First-principles data

| Crystal | Symmetry | Method | Density [g/cm³] | DOS at E_F [per eV per atom] |
|---|---|---|---|---|
| UCoNi | Imma, orthorhombic | r2SCAN | 14.20 | 0.98 |